Simulation summary

At the HSE06+D3 level, tetragonal CuSbAs2 [I-42d] shows a conventional cell volume (Z = 4) of 369.8 Å³ and a volume per atom of 23.11 Å³.